Calculated properties

According to DFT-r2SCAN, Am2 K1 Nb1 O6 (C2/m) has a cell volume of 596.0 Å³ and a number of formula units Z of 4.
According to DFT-r2SCAN, Aurivillius-phase Bi2W2O9 (Pbcn) has a cell volume of 707.2 Å³ and a number of formula units Z of 4.